Computed values

Formula  Space group  Method  Unit cell volume (hexagonal axes, 24 atoms) [Å³]
RbK2Au3P2  R-3m  r2SCAN+rVV10  633.6